DFT results

| Crystal | Space group | System | Method | Remark | Result |
|---|---|---|---|---|---|
| Fe3GaGe2 | P6/mmm | - | r²SCAN | - | average linear thermal expansivity at T = 300 K 11.3 ×10⁻⁶ K⁻¹; mean αL (300–1000 K) 12.2 ×10⁻⁶ K⁻¹; full-QHA average linear expansion coefficient α at 300 K 12.0 ×10⁻⁶ K⁻¹; electronic thermal expansion coefficient αel 0.1 ×10⁻⁶ K⁻¹; mean Gruneisen coefficient γ(300 K) 1.59; rate of pressure rise with temperature at constant volume at 300 K 4.2 MPa/K |
| LaRh(010) on a hexagonal MoTe₂(0001) substrate | - | - | r2SCAN+rVV10 with HSE06 band edges | this method failed a lab check: a barrier's change between two metals on one substrate | Schottky barrier Φn 0.379 eV; Schottky barrier Φp 0.829 eV |
| YCuIn₂ | I4/mmm | - | r²SCAN | - | single-crystal elastic constant C11 135 GPa; single-crystal elastic constant C12 40.9 GPa; single-crystal elastic constant C13 47.2 GPa; single-crystal elastic constant C33 106 GPa; single-crystal elastic constant C44 51.8 GPa; single-crystal elastic constant C66 39.1 GPa |
| Tl2MnSnTe4 | I-42m | +2% biaxial strain in the (001) plane, other dimensions held | HSE06 | - | magnetic moment per atom 0.00 μB/atom |
| NbMo2SSe5 | - | sheet | rMS-RPBEl | - | E_vac − EF 5.36 eV |
| Ba2SrCaSe4 | P2/m | (10-1) surface, ending in BaCaSe2 over Se, from the bulk band edges | HSE06 | - | VBM depth below vacuum 5.09 eV |
| orthorhombic Al₂Mo₃O₁₂ | - | Si_Al center, at the chemical potential limit most favorable to the defect | r2SCAN with HSE06 band edges | further charges may be stable | formation energy (charge +1, Fermi level at VBM) -1.73 eV; formation energy (charge 0, Fermi level at VBM) 1.94 eV |
| CO2 | Pbcn | at 4 GPa | rVV10 | - | average electron effective mass 0.78 m_e |
| Li₂TlAsBr₆ | R3̄ | - | r2SCAN+rVV10 | - | average Bader charge of Li 0.91 e; average Bader charge of Tl 0.73 e; average Bader charge of As 1.06 e; average Bader charge of Br -0.60 e |
| CdBeTe₂ | P4̄m2 | - | r2SCAN+rVV10 | - | shear elastic modulus 22.5 GPa; Young's modulus E 58.8 GPa; transverse contraction ratio 0.31; mass density 5.57 g/cm³; bulk modulus B 50.3 GPa; universal anisotropy index A^U 0.48 |
| Pb3CdSn2S6 | C2/m | - | r²SCAN | - | calculated energy gap 0.51 eV |
| V₂Si₂O₇ | P1̄ | - | r2SCAN+U | - | bulk modulus 175 GPa |
| AgCu₃Al₂ | P3m1 | - | HSE06 | doubtful: it includes the strain energy of another functional's geometry | ΔEf -0.03 eV atom⁻¹ |
| ZnRhPuO6 | P-31c | - | r²SCAN | - | ΔEf -1.77 eV atom⁻¹ |
| Pt₃Cu₄Al | R3m | Au_Cu center (site 3 of 4), 25% Au doping | r²SCAN | - | unit-cell parameter a 2.772 Å; cell length c 51.29 Å; average of the 12 shortest interatomic distances from the doping site 2.739 Å; volume change per atom 5.237 % |
| La3Zn2Al | P4/mmm | - | GGA-PBEsol | - | V/N 25.5 Å³ per atom |
| TiCo₄Ir | F4̄3m | - | rev-vdW-DF2 | - | calculated energy gap 0.00 eV |
| CuAu-ordered GaAlAs₂ | P4̄m2 | Asᵢ center | r2SCAN with HSE06 band edges | - | (3+/1+) level relative to the valence band maximum 0.09 eV; (3+/1+) level's depth below the conduction band minimum 1.75 eV; (0/1-) level relative to the valence band maximum 0.83 eV; (0/1-) level's depth below the conduction band minimum 1.01 eV |
| K₄Mg₂SnGe | Amm2 | - | r2SCAN shifted to the HSE06 gap | - | calculated excess of the optical onset over the energy gap 0.46 eV; direct-transition absorption onset at α = 10 × 10⁴ cm⁻¹ 1.44 eV; α_dir(589 nm) 64 per μm; ideal PCE at 0.5 μm absorber thickness (direct transitions only) 4.9 % |
| ZrTeS₄ | - | Nb_Te center in a sheet, 1/6 substitution | HLE16 | - | net μ_spin per cell 1 μB; largest on-site spin moment 0.899 μB |
| Sr3In2(PO4)4 | P21/c | - | r²SCAN | - | electron occupation of the 5s subshell per indium atom 0.5; VBM-referenced center of mass of the occupied In 5s partial DOS -6.16 eV; electron occupation of the 5p subshell per indium atom 0.7; VBM-referenced center of mass of the occupied In 5p partial DOS -4.55 eV; electron occupation of the 3p subshell per phosphorus atom 1.0; VBM-referenced center of mass of the occupied P 3p partial DOS -4.64 eV |
| C₁₉H₁₆N₂O | P1̄ | - | r2SCAN+rVV10 | - | average Bader volume of C 10.2 Å3; average Bader volume of H 6.4 Å3; average Bader volume of O 17.8 Å3; average Bader volume of N 16.7 Å3 |
| ZnAs₂F₈ | C2/c | - | r2SCAN+rVV10 | - | main component Vzz of the EFG tensor at Zn -1.43 ×10²¹ V/m²; quadrupole asymmetry parameter for zinc 0.60; Zn quadrupolar coupling magnitude 4.23 MHz; highest nuclear quadrupole resonance frequency of zinc 1.20 MHz; main component Vzz of the EFG tensor at As -24.3 ×10²¹ V/m²; quadrupole asymmetry parameter for arsenic 0.07 |
| Zr₄PTe₄ | C2/m | - | r2SCAN+rVV10 | - | N(EF) with SOC 0.31 per eV per atom |